Formula  Space group  Method  Result
In3Pd2  P-3m1  r2SCAN+D3  unit cell volume 98.15 Å³; number of atoms in the cell 5
Al7As5Sb2  R3m  HISS  volume of the unit cell (hexagonal axes) 1024 Å³; number of formula units Z 3
Cs3Cd2Cl7  I4/mmm  hybrid DFT (HSE06)  cell volume 777.4 Å³; number of formula units Z 2; volume per atom 32.39 Å³
red HgI2  -  r2SCAN+D4  cell volume 248.0 Å³; number of atoms in the cell 6
SnHgAg2S2Se2  P1  PET-OMAD-S (machine-learned potential)  unit-cell volume 613.1 Å³; number of atoms in the cell 24; volume per atom 25.55 Å³
B2NP  C2/m  r2SCAN+rVV10  unit cell volume (Z = 4) 197.7 Å³; volume per atom 12.36 Å³
SnTiBa2O6  Fm-3m  AM05  unit cell volume 538.1 Å³; number of atoms in the cell 40
LuLaO3  P3m1  DFT-PBE  unit cell volume 73.19 Å³; number of atoms in the cell 5